At the r²SCAN level, tetragonal BaAg2F8 in I422 shows a mean Bader charge (Ag) of 1.54 e, a mean Bader charge (Ba) of 1.78 e and a mean Bader charge (F) of -0.61 e.

According to r2SCAN+U+rVV10, trigonal Rb3LiMn2Br8 in P-3m1 has a mean Bader charge (Rb) of 0.87 e, a mean Bader charge (Li) of 0.91 e, a mean Bader charge (Mn) of 1.30 e and a mean Bader charge (Br) of -0.77 e.

According to r²SCAN, tetragonal La2MgIn9 in P4/mmm has a mean Bader charge (La) of 1.25 e, a mean Bader charge (Mg) of 1.49 e and a mean Bader charge (In) of -0.44 e.

According to r2SCAN+rVV10, rhombohedral Ba2HfTiSe6 in R-3m has a mean Bader charge (Ba) of 1.54 e, a mean Bader charge (Hf) of 2.05 e, a mean Bader charge (Ti) of 1.74 e and a mean Bader charge (Se) of -1.14 e.

According to r²SCAN, tetragonal TiCr3Ni12 in P4/mmm has a mean Bader charge (Ti) of 1.45 e, a mean Bader charge (Cr) of 0.84 e and a mean Bader charge (Ni) of -0.33 e.

According to r²SCAN, Li2YScS4 in P2/m has a mean Bader charge (Li) of 0.91 e, a mean Bader charge (Y) of 2.01 e, a mean Bader charge (Sc) of 1.89 e and a mean Bader charge (S) of -1.43 e.

At the r²SCAN level, half-Heusler HoPtSb shows a mean Bader charge (Ho) of 1.67 e, a mean Bader charge (Pt) of -1.45 e and a mean Bader charge (Sb) of -0.22 e.

According to r2SCAN+rVV10, CrO2F2 in P21/c has a mean Bader charge (Cr) of 2.27 e, a mean Bader charge (O) of -0.52 e and a mean Bader charge (F) of -0.62 e.